Calculated properties

At the r²SCAN+U+rVV10 level, Ag5CrBr8 [Cmmm] shows a Vzz at the Cr nucleus of 0.60 ×10²¹ V/m², a (Vxx − Vyy)/Vzz at the Cr site of 0.15, an unsigned quadrupole coupling constant (QCC) of Cr of 2.18 MHz and a position of the highest-frequency peak in the chromium NQR spectrum of 1.10 MHz.
At the r2SCAN level, CuScSnSe3 [P2_1/m] shows an elastic stiffness constant C46 of 1.3 GPa.
According to HSE06 with r²SCAN's spin-orbit shift, a bilayer with CF on top of HfSSe has a theoretical band gap of HfSSe of 1.41 eV and a theoretical band gap of CF of 4.91 eV.
At the r²SCAN with spin–orbit coupling level, holes in BiSe2 [C2/m] (remark: The undoped crystal's own electrons and holes change the coefficient by 10 μV/K or more up to 10¹⁸ per cm³ at 600 K and up to 10¹⁹ at 900 K, and the second set's often at heavier doping and lower temperature too. Those values hang on the gap, and on giving electrons and holes the same relaxation time. r2SCAN usually makes a gap too narrow. HSE06 gives these bands a gap of 0.70 eV) shows a thermopower at 600 K for a doping level of 1e+18 cm⁻³ of 490 μV/K, a thermopower at 600 K for a doping level of 1e+19 cm⁻³ of 369 μV/K, a thermopower at 600 K for a doping level of 1e+20 cm⁻³ of 195 μV/K and a thermopower at 600 K for a doping level of 1e+21 cm⁻³ of 84 μV/K.
At the r2SCAN level, Ag2MnTi2S6 [P-31m] shows a band gap pressure coefficient of -57.2 meV/GPa, a theoretical band gap volume deformation potential of 3.49 eV, a theoretical direct band gap deformation potential ∂Eg,dir/∂ln V of 2.61 eV, a d ln M/d ln V of 0.18 and a B of 60.9 GPa.
According to r2SCAN, Ca8Pd2In [C2/m] (remark: elastically unstable) has an elastic stiffness constant C11 of 53.3 GPa, an elastic stiffness constant C12 of 17.8 GPa, an elastic stiffness constant C13 of 20.0 GPa, an elastic stiffness constant C22 of 62.7 GPa, an elastic stiffness constant C23 of 14.8 GPa and an elastic stiffness constant C33 of 45.9 GPa.
At the HSE06 level, Ta4Ni5Sn5 [I-4] shows a theoretical band gap of 0.6 eV.
According to r2SCAN, V5Ru6Pd [Immm] has a mean atoms-in-molecules (AIM) charge on V of 1.15 e, a mean atoms-in-molecules (AIM) charge on Ru of -0.87 e and a mean atoms-in-molecules (AIM) charge on Pd of -0.58 e.
According to r2SCAN, VNi6Si [P4/mmm] has a unit-cell edge length a of 3.498 Å and a cell length c of 6.955 Å.
According to r2SCAN, Au5Li [P-62m] has a D(E) averaged from about 0.2 eV below to about 0.2 eV above EF of 0.263 states/eV per atom.
According to rev-vdW-DF2, ordered PdTe0.5Se1.5 [Pc] (+0.75% biaxial strain in the (010) plane) has a volume per atom of 21 Å³/atom.
At the HSE06 level, substitutional F on the Se site in Cd4TeSe2S [I-42m] shows a transition level ε(+/0) measured from the VBM of 1.54 eV and a transition level ε(+/0) measured down from the CBM of 0.02 eV.
At the r²SCAN+rVV10 shifted to the HSE06 gap level, SnGeS3 [P2_1/c] shows a n(0) of 2.70, an ε_inf of 7.28, a n at 589 nm of 2.96, a long-wavelength refractive-index anisotropy of 0.090, a birefringence at a wavelength of 589 nm of 0.184 and a direct absorption edge (α = 1 μm⁻¹) of 2.45 eV.
According to r2SCAN, ZrMnGa [Imma] has a dNN(Mn–Ga) of 2.61 Å and a dNN(Zr–Mn) of 3.03 Å.
According to r2SCAN, InAlO3 [P6_3/mmc] (at 300 K) has a frequency below which phonons contribute 50% of κL in 100 nm grains of 144 1/cm and a frequency below which phonons contribute 90% of κL in 100 nm grains of 346 1/cm.
According to r2SCAN, Li2NbO3 [Immm] has an elastic stiffness constant C11 of 278 GPa, an elastic stiffness constant C12 of 57.5 GPa, an elastic stiffness constant C13 of 70.9 GPa, an elastic stiffness constant C22 of 504 GPa, an elastic stiffness constant C23 of 113 GPa and an elastic stiffness constant C33 of 182 GPa.
At the r2SCAN level, Cu3Au-type TiIr3 shows a total e–ph coupling constant of 0.43, a partial λ of the lowest three phonon branches relative to λ_tot of 26 %, a superconducting Tc of 0.55 K, an anisotropic superconducting transition temperature of 0.79 K, a superconducting transition temperature from the McMillan formula of 0.63 K and a Tc (Allen-Dynes) of 0.64 K.
At the PBEsol level, CdIn2GeSb4 [I-42m] shows a density ρ of 5.707 g/cc, an average distance from each atom to its closest neighbor of 2.717 Å, a unit-cell edge length a of 6.439 Å, a cell length c of 12.66 Å and a mean Sb–neighbor distance (4 nearest neighbors) of 2.774 Å.
At the PBEsol level, KLiSO4 [F-43m] shows a bulk modulus B0 of 43 GPa.
At the r2SCAN level, Zr2TiN4 [Pna2_1] shows an enthalpy of formation of -1.7 eV atom⁻¹.
According to r²SCAN+rVV10, RaCu2SnTe4 [P3_121] has a modulus of rigidity (G) of 19 GPa and a tensile modulus of 48 GPa.
At the r²SCAN+rVV10 level, Ag2AsCl5 [P1] shows a dNN(As–Cl) of 2.20 Å and a dNN(Ag–Cl) of 2.50 Å.
According to r2SCAN, Mg3Rh2Au [Cmmm] has a D(EF) of 0.23 per eV per atom.
At the r²SCAN+rVV10 level, K4AtBr3 [Cmmm] shows a Vzz at the At nucleus of -4.81 ×10²¹ V/m² and a (Vxx − Vyy)/Vzz at the At site of 0.97.
According to r2SCAN, V2WRu [P4/mmm] has a position of the highest-frequency peak in the ruthenium NQR spectrum of 14.8 MHz.
According to r2SCAN, Ti10Nb4Ga [C2/m] has a 4p orbital population per Ga atom (occupied states) of 2.8 and a Ga 4p-band center vs. EF (occupied states) of -2.40 eV.
According to r²SCAN with HSE06 band edges, substitutional Al on the Ge site in Sr2GeO4 [Pna2_1] (site 4a at 0.24 0.72 0.49) has a 0–0 transition energy for electron capture starting from charge state 0 of 4.03 eV, a Franck-Condon shift dFC for capture of an electron by a center of charge 0 of 1.38 eV, an average phonon energy ⟨ħω⟩ for electron trapping at a defect of charge 0 of 53 meV, a lower bound to the Huang-Rhys S factor for electron capture at a centre in charge state 0 of 26.2, a classical barrier for electron capture by multiphonon emission at a center of charge 0 of 1.27 eV and a vertical emission energy for radiative electron capture by the 0 state of 2.65 eV.
According to r2SCAN, Ca3Ga2P4 [C2/c] (at 300 K) has a frequency below which phonons contribute 50% of κL in 100 nm grains of 58 1/cm and a frequency below which phonons contribute 90% of κL in 100 nm grains of 196 1/cm.
At the r2SCAN level, Nb2VPt [P42/mmc] shows a d ln M/d ln V of 2.00 and a B of 201 GPa.
According to PBEsol, YAlGeO5 [Pbam] (+3.38% shear strain between [100] and [001]) (remark: doubtful) has an orientationally averaged effective hole mass (harmonic average) of 1.290 m₀.
At the r2SCAN level, LuCoC [P4/mmm] shows a largest local moment of 1.24 Bohr magnetons, a μ0M of 0.00 T, a spin polarization ratio at the Fermi energy (absolute value) of 0.00 % and a ferromagnetic stabilization energy relative to the lowest competing magnetic order of -33 meV per magnetic atom.
At the r2SCAN level, KTe3O6F [R-3] shows a total (electronic + ionic) dielectric constant of 20.